* orthorhombic bismuth tetroxide (Pnna, orthorhombic): r²SCAN calculated dE_g^dir/d ln V -4.19 eV, bulk modulus of elasticity 87.5 GPa
* Ruddlesden-Popper BaLa2Fe2O7: r²SCAN+U calculated dE_g^dir/d ln V -0.13 eV, d ln μ/d ln V of the magnetic moment μ 0.12, bulk modulus of elasticity 159 GPa